Task: estimate the r2SCAN+rVV10 result for Cd1 Hg2 Mg1 Se4(001) surface in I-42m (outermost layer a half-occupied layer of Hg, subsurface 2 Se, from the bulk band edges).
Answer: surface IP 5.8 eV

Q: What does r2SCAN+U give for Ba1 Co1 O7 P2(010) surface in P-1 (outermost layer CoO2, subsurface O)?
A: The Co magnetic moment (topmost sites, within atomic spheres) is 2.58 μ_B.